W2RuNi (P4/mmm) was studied in BEEF-vdW, where its cell volume V (Z = 1) equals 57.12 Å³. CaAg2SiSe4 (I222) was studied in r²SCAN, where its cell volume V (Z = 2) equals 391.7 Å³ and its volume per atom equals 24.48 Å³. C54 TiSi2 was studied in MACE-MPA-0 (machine-learned potential), where its cell volume V (Z = 8) equals 335.9 Å³. post-perovskite NaCoF3 was studied in r²SCAN, where its cell volume V (Z = 4) equals 226.0 Å³. Within r²SCAN, Mg2Sc4Pd3Zn3 (Imm2) is found to have a cell volume V (Z = 2) of 422.1 Å³. Y3Ga4Se (R-3m) was studied in r²SCAN, where its cell volume V (hexagonal axes) equals 519.6 Å³ and its number of formula units Z equals 3. Hf4Mo (R-3m) was studied in PBEsol, where its cell volume V (hexagonal axes, Z = 3) equals 299.5 Å³. AuAs (Cmcm) was studied in PET-MAD-S 1.6 (machine-learned potential) (remark: doubtful: it relaxed to a cell whose proportions differ from the given one's by over 8%), where its cell volume V equals 169.1 Å³ and its number of atoms in the cell equals 8.